Simulation summary

According to r2SCAN+rVV10, Sc2Se3 (R-3m) has a high-frequency edge of the phonon DOS of 311 cm^-1, a frequency of the highest longitudinal optical (LO) mode at the Γ point of 309 cm^-1, a phonon band centre of 167 cm^-1, a Debye temperature θD from the average phonon frequency of 320 K, a maximum phonon gap width Δω_max of 24 cm^-1 and a ZPVE of 31.0 meV per atom.